DFT results

| Compound | Theory | Remark | Valence band offset ΔEv (positive if lower in the substrate) [eV] | Conduction band offset ΔEc (positive if lower in the substrate) [eV] |
|---|---|---|---|---|
| Sr2Ge (001) [Pnma] on LaBO3 (100) [Pnma] | r²SCAN+rVV10 with HSE06 band edges | - | 4.46 | -1.49 |
| CaPtO3 (010) [Cmcm] on AgYTe2 (100) [P-421m] | r²SCAN+rVV10 with HSE06 band edges | - | -1.49 | 0.18 |
| Fm-3m KF(100) on Pm-3m CsPbBr3(100) | r²SCAN+rVV10 with HSE06 band edges | - | -3.86 | 3.51 |
| ZnS (111)A [F-43m] on Er2O2Se (0001) [P-3m1] | r²SCAN+rVV10 with HSE06 band edges | 4f levels left out | -0.60 | -0.17 |
| CuScS2 (11-20) [P3m1] on SrTiO3 (100) [Pm-3m] | r²SCAN+rVV10 with HSE06 band edges | - | 2.62 | 1.14 |
| RuP2 (010) [Pnnm] on AlF3 (01-12) [R-3c], fit 2 | r²SCAN+rVV10 with HSE06 band edges | - | 5.96 | -3.74 |
| TiPtGe (100) [F-43m] on NaBr (100) [Fm-3m] | r²SCAN+rVV10 with HSE06 band edges | - | 3.90 | 0.07 |
| CdSe (110) [F-43m] on Lu2SiO5 (10-1) [C2/c] | r²SCAN+rVV10 with HSE06 band edges | - | 1.97 | -3.16 |